crystal & space group & functional & result \\
\hline
AgSiP & R3m, #160 & HSE06 & calculated lowest direct bandgap 1.72 eV; bandgap calculated with spin–orbit coupling (SOC) 1.36 eV \\
C2H4O & P2_1/c, #14 & r2SCAN+rVV10 & C46 0.6 GPa \\
Cr7NiO12 & R3c, #161 & r2SCAN+U & total magnetic moment per atom 0.14 μB/atom \\
Sc2IBr2 & C2/m, #12 & r2SCAN+rVV10 & energy above the ground-state hull 12 meV atom⁻¹; E_coh 4.03 eV/atom; theoretical density 4.17 g/cc; E_form (SOC) -1.455 eV/atom \\